DFT results

Ga1 Pd6 (#148); r2SCAN; volumetric mass density: 11.25 g/cm³; mean NN distance: 2.539 Å; lattice parameter a: 11.43 Å; cell length c: 2.773 Å; average distance from the Ga site to its 8 nearest neighbors: 2.597 Å
Al2 Dy1 (#227); r2SCAN; volumetric mass density: 6.00 g/cm³; energy above the convex hull of competing phases: -93 meV per atom; Fermi-level density of states: 0.69 per eV per atom; vs observed: density 5.965 g/cm³ (X-ray density)
NaCl-type NpP; PBEsol; volumetric mass density: 10.57 g/cm³; mean NN distance: 2.761 Å; lattice parameter a: 5.522 Å; average distance from the P site to its 6 nearest neighbors: 2.761 Å; vs observed: a = 5.615 Å (NaCl type)
N6 Sc1 Sr2 W2 (#139); r2SCAN; volumetric mass density: 7.46 g/cm³; cohesive energy Ec: 5.90 eV atom⁻¹; Fermi-level density of states: 0.11 per eV per atom
glassy (SnO2)0.883(Ga2O3)0.073(In2O3)0.045; r²SCAN+rVV10 (remark: a learned potential made the glass); specific mass: 6.53 g/cm³
B3 Co1 Fe3 (#62); r2SCAN; volumetric mass density: 7.29 g/cm³; energy above the convex hull of competing phases: 31 meV per atom; cohesive energy Ec: 5.56 eV atom⁻¹; Fermi-level density of states: 0.52 per eV per atom
glassy Si0.77La0.23O0.563N0.881; r²SCAN+rVV10 (remark: a learned potential made the glass); gravimetric density: 3.879 g/cm³; Young's modulus: 128.199 GPa; average coordination number of the cations: 4.667; mean bond distance: 2.014 Å; ΔEf: -1.975 eV atom⁻¹
Au1 Pr1 Te2 (#57); r²SCAN+rVV10; volumetric mass density: 8.57 g/cm³; energy above the convex hull of competing phases: 25 meV per atom